DFT results

With r²SCAN, we obtain for orthorhombic scandium nickel antimonide Sc<sub>2</sub>NiSb [#38] a unit cell volume of 160.7 Å³ and a number of atoms in the cell of 8.
Calculations on tetragonal copper tantalum palladium telluride Cu<sub>2</sub>TaPdTe<sub>4</sub> [#111] with r2SCAN+rVV10 yield a unit cell volume of 208.6 Å³ and a number of atoms in the cell of 8.
Calculations on orthorhombic SnC<sub>2</sub>O<sub>6</sub> [#21] with RPBE yield a unit cell volume (18 atoms) of 226.7 Å³.
Calculations on monoclinic potassium sodium cobalt oxide KNaCoO<sub>3</sub> [#15] with r2SCAN+U yield a unit cell volume (Z = 4) of 319.4 Å³.
With r²SCAN, we obtain for orthorhombic Co-In-Ga compound Co<sub>2</sub>In<sub>2</sub>Ga [#71] a unit cell volume (10 atoms) of 161.3 Å³.
Calculations on rhombohedral lithium gadolinium selenide LiGdSe<sub>2</sub> [#166] with GGA-PBEsol yield a unit cell volume (hexagonal axes) of 272.0 Å³, a number of atoms in the cell of 12 and a volume per atom of 22.67 Å³.
With HSE06, we obtain for trigonal manganese vanadium fluoride Mn<sub>2</sub>VF<sub>6</sub> [#162] a unit cell volume (9 atoms) of 114.1 Å³.
With rVV10, we obtain for C8O4S2 [Pca21] a unit cell volume (Z = 4) of 781.9 Å³ and a volume per atom of 13.96 Å³.
Calculations on LaMgH5 [Cmcm] with r²SCAN yield a unit cell volume of 276.4 Å³ and a number of atoms in the cell of 28.
Calculations on hexagonal hafnium(IV) oxide [#194] with GGA-PBE yield a unit cell volume of 64.02 Å³, a number of formula units Z of 2 and a volume per atom of 10.67 Å³.
With r2SCAN+SOC, we obtain for tetragonal Zr-Pd-Au compound Zr<sub>2</sub>PdAu<sub>3</sub> [#99] a unit cell volume (6 atoms) of 109.4 Å³.
With r²SCAN, we obtain for tetragonal Lu<sub>2</sub>PN<sub>2</sub> [#139] a unit cell volume (Z = 2) of 157.9 Å³.
With r²SCAN, we obtain for monoclinic V-Al compound VAl [#11] a unit cell volume of 58.64 Å³ and a number of formula units Z of 2.
Calculations on C26H30N8O6S2 [P-1] with r2SCAN+rVV10 yield a unit cell volume (Z = 1) of 673.2 Å³.
With r2SCAN+rVV10, we obtain for tetragonal MgCdSi<sub>2</sub>P<sub>4</sub> [#82] a unit cell volume (16 atoms) of 334.1 Å³.
Calculations on monoclinic AuCAs [#6] with r2SCAN+rVV10 yield a unit cell volume of 1171 Å³, a number of atoms in the cell of 72 and a volume per atom of 16.26 Å³.